First-principles data

Within r2SCAN meta-GGA, NiV$_{2}$S$_{5}$ [Cmcm] is found to have a mean spins within spheres (V) of 0.22 μB.